Ca2La4Ge2ON (space group I4/mmm) by HSE06 => cell volume V (20 atoms) 476.7 Å³